DFT results

Y4RuGa (C2/c) | r²SCAN | Y-4d N(E$_{F}$) per eV per Y atom: 0.88 | Ru-4d N(E$_{F}$) per eV per Ru atom: 0.32 | Ga-4s N(E$_{F}$) per eV per Ga atom: 0.025 | Ga-4p N(E$_{F}$) per eV per Ga atom: 0.46
Ga$_{4}$BiSb$_{2}$Te (I$\bar{4}$2m, #121) | r²SCAN+rVV10 | width of the hyperbolic region: 0.00 eV | interband ε$_{2}$ averaged over 800–2500 nm: 4.6